Computed values

[r²SCAN] CaNiCuGa [R3m]: absorptive part of the interband relative permittivity at 3 eV = 6.6, absorptive part of the interband relative permittivity at 5 eV = 5.0
[r2SCAN+rVV10 with HSE06 band edges] BiInO₃(010) [Pna2₁]/Cu₂O(110) [Pn3̄m] heterojunction: VBO (film − the substrate) = -1.56 eV, CBO (film − the substrate) = 0.328 eV
[r2SCAN+rVV10 shifted to the HSE06 gap] C₁₁H₁₂Cl₃N₂O₂PS [P1̄]: lowest photon energy with direct absorption coefficient α_dir ≥ 1 μm⁻¹ = 4.29 eV, calculated absorption edge offset above Eg = 0.03 eV, lowest photon energy with direct absorption coefficient α_dir ≥ 10 μm⁻¹ = 4.30 eV, direct contribution to the absorption coefficient at 589 nm = 0.00 per μm, ideal PCE at 0.5 μm absorber thickness (direct transitions only) = 0.0 %
[r2SCAN with HSE06 band edges] MgCoBO₄ [Pnma], v(O), site 4c at 0.05 0.25 0.74, in the growth that favours it most: formation energy at the VBM for charge state +1 = 0.27 eV, formation energy at the VBM for charge state 0 = 2.81 eV